DFT results

Within r²SCAN, LaNiZn2Al intermetallic (space group Imm2) is found to have a unit-cell volume of 185.3 Å³, a number of formula units Z of 2 and a volume per atom of 18.53 Å³.

the hafnium iridium silicide HfIrSi (space group P-62m) was studied in PBEsol, where its volume of the conventional unit cell equals 139.0 Å³ and its number of atoms in the cell equals 9.